formula & space group & theory & slope of E$_{g}$ versus pressure [meV/GPa] & calculated V(dE_g/dV) [eV] & calculated rate of change of the minimum vertical gap with the natural logarithm of volume [eV] & bulk modulus [GPa] \\
\hline
Ag$_{2}$CdGeS$_{4}$ & I$\bar{4}$2m, #121 & r2SCAN & 34.5 & -2.13 & -2.13 & 61.6 \\
lithium orthotantalate & P2/c, #13 & r2SCAN & 2.2 & -0.22 & 0.18 & 100 \\
yttrium calcium oxoborate & Cm, #8 & r2SCAN & 52.7 & -5.77 & -5.77 & 109 \\
Ca$_{6}$SnO$_{8}$ & Fm$\bar{3}$m, #225 & r2SCAN & 37.2 & -4.03 & -4.03 & 108 \\
C$_{12}$H$_{34}$Cl$_{2}$N$_{4}$O$_{2}$P$_{2}$Pt & P$\bar{1}$, #2 & r2SCAN+rVV10 & -150 & 1.82 & 1.70 & 12.1 \\
Ba2GeO4 & Pna21 & r2SCAN & 111 & -7.15 & -7.15 & 64.5 \\
BaSn$_{2}$O$_{3}$ & Imma, #74 & r2SCAN & -99.0 & 3.08 & 5.78 & 31.1 \\
Sr$_{2}$GaNbO$_{6}$ & I4/m, #87 & r2SCAN & 18.8 & -3.33 & -3.33 & 177 \\